DFT results

AsIn3Te4Zn (space group P1, triclinic), free holes by r2SCAN + SOC (remark: The undoped crystal's own electrons and holes change the coefficient by 10 μV/K or more up to 10¹⁸ per cm³ at 900 K, and the second set's often at heavier doping and lower temperature too. Those values hang on the gap, and on giving electrons and holes the same relaxation time. r2SCAN usually makes a gap too narrow. HSE06 gives these bands a gap of 1.20 eV) -> maximum PF/τ at 300 K 5.7 ×10¹⁰ W/(m K² s), maximum PF/τ at 600 K 16 ×10¹⁰ W/(m K² s), maximum PF/τ at 900 K 29 ×10¹⁰ W/(m K² s)
AsBe2P3Sn2 (space group C2, monoclinic), free holes by HSE06 + SOC -> maximum PF/τ at 300 K 8.4 ×10¹⁰ W/(m K² s), maximum PF/τ at 600 K 30 ×10¹⁰ W/(m K² s), maximum PF/τ at 900 K 61 ×10¹⁰ W/(m K² s)
Cd4S6Si (space group Cc, monoclinic), free holes by r2SCAN + SOC -> largest ratio of power factor to scattering time at 300 K with a thermopower of at least 100 μV/K in magnitude 9.6 ×10¹⁰ W/(m K² s)
Bi2CaO6Pd (space group R3, rhombohedral), n-type carriers by HSE06 + SOC -> maximum PF/τ at 300 K 11 ×10¹⁰ W/(m K² s), maximum PF/τ at 600 K 26 ×10¹⁰ W/(m K² s), maximum PF/τ at 900 K 35 ×10¹⁰ W/(m K² s)
Rh3Si2Y (space group P6/mmm, hexagonal), free holes by HSE06 + SOC -> maximum PF/τ at 300 K 0.027 ×10¹⁰ W/(m K² s)
NaVO2F2 (space group P21), electrons by r2SCAN + SOC -> maximum PF/τ at 300 K 30 ×10¹⁰ W/(m K² s), maximum PF/τ at 600 K 41 ×10¹⁰ W/(m K² s), maximum PF/τ at 900 K 47 ×10¹⁰ W/(m K² s)
O4PRh (space group Imma, orthorhombic), free holes by HSE06 + SOC -> maximum PF/τ at 300 K 7.1 ×10¹⁰ W/(m K² s), maximum PF/τ at 600 K 10 ×10¹⁰ W/(m K² s), maximum PF/τ at 900 K 12 ×10¹⁰ W/(m K² s)
chalcopyrite-type Sb2SnZn, n-type carriers by r2SCAN + SOC (remark: The undoped crystal's own electrons and holes change the coefficient by 10 μV/K or more up to 10¹⁹ per cm³ at 600 K and up to 10¹⁹ at 900 K, and the second set's often at heavier doping and lower temperature too. Those values hang on the gap, and on giving electrons and holes the same relaxation time. r2SCAN usually makes a gap too narrow) -> largest ratio of power factor to scattering time at 300 K with a thermopower of at least 100 μV/K in magnitude 11 ×10¹⁰ W/(m K² s), largest ratio of power factor to scattering time at 600 K with a thermopower of at least 100 μV/K in magnitude 39 ×10¹⁰ W/(m K² s)